Computed values

compound & space group & system & theory & result \\
\hline
CrMnInC & P-3m1 & - & r2SCAN & Mn NQCC (absolute value) 4.50 MHz; highest pure quadrupole resonance frequency of manganese 1.35 MHz; EFG V$_{zz}$ (In) -17.1 ×10²¹ V/m²; asymmetry parameter of the electric field gradient at In 0.00; In NQCC (absolute value) 319 MHz; highest pure quadrupole resonance frequency of indium 53.2 MHz \\
BaAg2SnSe4 & I222 & Ag on Ba's site, in the growth that favours it most & r²SCAN+rVV10 with HSE06 band edges & formation energy with the Fermi level at midgap -0.01 eV \\
V$_{12}$PdSi$_3$ & Pmmm & - & r2SCAN & mean Bader effective charge Q$_B$ of V 0.52 e; mean Bader effective charge Q$_B$ of Pd -1.85 e; mean Bader effective charge Q$_B$ of Si -1.48 e \\
VNi9Zn2 & P4/mmm & - & r2SCAN & bare plasma frequency ω$_{pl}$ 3.05 eV; Fermi velocity v$_F$ (rms) 2.70 ×10⁵ m/s; product of electrical resistivity ρ and carrier mean free path λ 16.9 ×10⁻¹⁶ Ω m²; plasma frequency along the direction where it is lowest 2.41 eV; ħω_p (max) 3.33 eV; ρλ product along the best axis 14.2 ×10⁻¹⁶ Ω m² \\
Mn$_5$TeCl$_9$ & P2$_1$2$_1$2 & - & r²SCAN+rVV10 & E$_{form}$ -1.5 eV per atom \\
YInSe$_2$ & R-3m & - & r²SCAN+rVV10 & K$_0$ 43 GPa \\
RbPbGaF$_6$ & P312 & - & r2SCAN & EFG V$_{zz}$ (Rb) -1.13 ×10²¹ V/m²; asymmetry parameter of the electric field gradient at Rb 0.00; Rb NQCC (absolute value) 3.66 MHz; highest pure quadrupole resonance frequency of rubidium 1.83 MHz; EFG V$_{zz}$ (Pb) 18.4 ×10²¹ V/m²; asymmetry parameter of the electric field gradient at Pb 0.00 \\
V12CuGa3 & Pmmm & - & r2SCAN & EFG V$_{zz}$ (Cu) 1.14 ×10²¹ V/m²; asymmetry parameter of the electric field gradient at Cu 0.80; Cu NQCC (absolute value) 6.04 MHz; highest pure quadrupole resonance frequency of copper 3.33 MHz \\
AlMnS7Y3 & P63 & - & r²SCAN and HSE06 & elastic modulus c$_{11}$ 112 GPa; elastic modulus c$_{12}$ 34.0 GPa; elastic modulus c$_{13}$ 43.0 GPa; elastic modulus c$_{33}$ 103 GPa; elastic modulus c$_{44}$ 41.9 GPa \\
Al$_2$MoO$_6$ & P4$_2$/mnm & - & r2SCAN & EFG V$_{zz}$ (Al) 0.45 ×10²¹ V/m²; asymmetry parameter of the electric field gradient at Al 0.22; Al NQCC (absolute value) 1.58 MHz; highest pure quadrupole resonance frequency of aluminum 0.470 MHz; EFG V$_{zz}$ (Mo) -3.99 ×10²¹ V/m²; asymmetry parameter of the electric field gradient at Mo 0.92 \\
Sr$_2$Rh$_3$PdAs$_4$ & P-4m2 & - & r2SCAN & modulus of elasticity in shear 35.8 GPa; Young's modulus (Y) 97.1 GPa; ν 0.36; ρ 7.74 g cm⁻³; K 112 GPa; A$_U$ 0.83 \\
Au$_4$BiSb & Amm2 & - & r2SCAN & reflectivity (450 nm) 61 %; reflectivity (550 nm) 61 %; reflectivity (633 nm) 63 %; reflectivity (650 nm) 63 % \\